Task: estimate the r²SCAN+U result for ZnMnO3 (R-3).
Answer: shortest Mn–O bond length 1.90 Å and shortest Zn–O bond length 1.98 Å

Q: What does r²SCAN give for MoVW2 (F-43m)?
A: The shortest V–Mo bond length is 2.70 Å, the shortest V–W bond length is 2.70 Å and the shortest W–W bond length is 2.70 Å.

Q: What does r²SCAN+rVV10 give for Cs2Sb2Sn (Ibam)?
A: The shortest Sn–Sb bond length is 2.84 Å and the shortest Cs–Sn bond length is 3.92 Å.

Q: What does r²SCAN give for Mg2Ni3Si2 (Pmma)?
A: The shortest Ni–Si bond length is 2.26 Å and the shortest Mg–Ni bond length is 2.55 Å.

Q: What does r²SCAN give for Co4GaSc5 (P4/mmm)?
A: The shortest Sc–Co bond length is 2.68 Å and the shortest Sc–Ga bond length is 2.89 Å.

Task: estimate the r²SCAN+U result for InV2O5 (Cmcm).
Answer: shortest V–O bond length 1.86 Å and shortest In–O bond length 2.08 Å

Task: estimate the r²SCAN+U result for Rb2PbCoF6 (C2/m).
Answer: shortest Co–F bond length 2.05 Å, shortest Pb–F bond length 2.41 Å and shortest Rb–F bond length 2.89 Å

Q: What does r²SCAN+rVV10 give for BiInS2 (R-3m)?
A: The shortest Bi–S bond length is 2.86 Å and the shortest In–S bond length is 3.05 Å.

Task: estimate the r²SCAN result for GeSb2Zr5 (I4/mcm).
Answer: shortest Ge–Ge bond length 2.76 Å, shortest Zr–Zr bond length 2.76 Å, shortest Zr–Ge bond length 2.85 Å and shortest Zr–Sb bond length 2.92 Å

Q: What does r²SCAN+rVV10 give for At4CuIn (I-4)?
A: The shortest Cu–At bond length is 2.68 Å and the shortest In–At bond length is 2.85 Å.

Task: estimate the r²SCAN+U result for KCaPu2Br8 (P2/m).
Answer: shortest Ca–Br bond length 2.87 Å, shortest Pu–Br bond length 2.94 Å and shortest K–Br bond length 3.20 Å

Task: estimate the r²SCAN result for GaIn2Sn (Fm-3m).
Answer: shortest In–Ga bond length 3.19 Å and shortest In–Sn bond length 3.19 Å

Task: estimate the r²SCAN result for Ba3Ga4Ni4 (I-43m).
Answer: shortest Ni–Ga bond length 2.50 Å and shortest Ba–Ga bond length 3.18 Å

Task: estimate the r²SCAN result for NiSn2Sr2 (C2/m).
Answer: shortest Ni–Sn bond length 2.61 Å and shortest Sr–Sn bond length 3.32 Å

Task: estimate the r²SCAN+rVV10 result for ordered Sn0.5Ge0.5S2 (C2/m).
Answer: shortest Ge–S bond length 2.42 Å and shortest Sn–S bond length 2.54 Å

Q: What does r²SCAN give for C3N7O3Rb (Pca21)?
A: The shortest O–N bond length is 1.22 Å, the shortest C–N bond length is 1.30 Å, the shortest N–N bond length is 1.33 Å and the shortest Rb–O bond length is 3.03 Å.

Q: What does r²SCAN give for RbNa2PdO2 (Pnnm)?
A: The shortest Pd–O bond length is 1.95 Å, the shortest Na–O bond length is 2.26 Å and the shortest Rb–O bond length is 3.01 Å.

Q: What does r²SCAN give for AgAl4Ga2La (P4/mmm)?
A: The shortest Ga–Ga bond length is 2.44 Å, the shortest Ga–Al bond length is 2.61 Å, the shortest Ag–Al bond length is 2.62 Å and the shortest La–Ga bond length is 3.35 Å.

Task: estimate the r²SCAN+U result for FeSn2V3(PO4)6 (P1).
Answer: shortest P–O bond length 1.51 Å, shortest V–O bond length 1.80 Å, shortest Fe–O bond length 1.91 Å and shortest Sn–O bond length 2.20 Å

Task: estimate the r²SCAN+rVV10 result for Ruddlesden–Popper Cs2I4Sn.
Answer: shortest Sn–I bond length 3.05 Å and shortest Cs–I bond length 3.76 Å

Task: estimate the r²SCAN result for Au3GaLa2 (Imm2).
Answer: shortest Au–Ga bond length 2.50 Å, shortest Au–Au bond length 2.74 Å and shortest La–Au bond length 3.18 Å

Task: estimate the r²SCAN+U result for La4Mn5O22Si4 (C2/m).
Answer: shortest Si–O bond length 1.59 Å, shortest Mn–O bond length 1.86 Å and shortest La–O bond length 2.46 Å

Task: estimate the r²SCAN result for Sr2Ag3GaAl4 (P-4m2).
Answer: shortest Ag–Al bond length 2.63 Å, shortest Ga–Al bond length 2.65 Å and shortest Sr–Al bond length 3.39 Å

Q: What does r²SCAN give for GaPd4Si3Sr2 (P-4m2)?
A: The shortest Pd–Si bond length is 2.48 Å, the shortest Pd–Ga bond length is 2.54 Å and the shortest Sr–Pd bond length is 3.28 Å.

Task: estimate the r²SCAN result for CaCd4F10 (I4/mmm).
Answer: shortest Cd–F bond length 2.33 Å and shortest Ca–F bond length 2.34 Å

Q: What does r²SCAN+rVV10 give for CsCuPbS2 (P2/c)?
A: The shortest Cu–S bond length is 2.14 Å, the shortest Pb–S bond length is 2.74 Å and the shortest Cs–S bond length is 3.51 Å.

Q: What does r²SCAN give for Mo3TaW5 (P-1)?
A: The shortest W–Mo bond length is 2.71 Å, the shortest W–W bond length is 2.71 Å, the shortest Mo–Mo bond length is 2.74 Å and the shortest Ta–Mo bond length is 2.75 Å.

Q: What does r²SCAN+rVV10 give for F3GeTl (P21/m)?
A: The shortest Ge–F bond length is 1.84 Å and the shortest Tl–F bond length is 2.78 Å.

Task: estimate the r²SCAN result for Zr2PdGa2 (P4/mbm).
Answer: shortest Ga–Ga bond length 2.53 Å, shortest Pd–Ga bond length 2.55 Å and shortest Zr–Ga bond length 2.75 Å

Q: What does r²SCAN give for As4NiPd3Zr3 (Pm)?
A: The shortest Ni–As bond length is 2.40 Å, the shortest Pd–As bond length is 2.46 Å and the shortest Zr–As bond length is 2.65 Å.

Q: What does r²SCAN give for Ba3GaN3 (P63/m)?
A: The shortest Ga–N bond length is 1.91 Å and the shortest Ba–N bond length is 2.67 Å.

Q: What does r²SCAN give for AlSc6Zn5 (Cmmm)?
A: The shortest Sc–Zn bond length is 2.85 Å and the shortest Sc–Al bond length is 2.91 Å.